- zirconium manganese germanide (Zr4Mn7Ge6) (space group Im-3m): r2SCAN field gradient Vzz (Zr) 7.54 ×10²¹ V/m², field gradient's asymmetry (Zr) 0.00, quadrupole coupling size (Zr) 32.1 MHz, highest NQR line (Zr) 9.63 MHz, field gradient Vzz (Ge) 4.70 ×10²¹ V/m², field gradient's asymmetry (Ge) 0.00
- intermetallic YScNi2 (space group Amm2): r2SCAN field gradient Vzz (Y) 1.12 ×10²¹ V/m², field gradient's asymmetry (Y) 0.62, field gradient Vzz (Sc) -1.35 ×10²¹ V/m², field gradient's asymmetry (Sc) 0.41, quadrupole coupling size (Sc) 7.17 MHz, highest NQR line (Sc) 1.51 MHz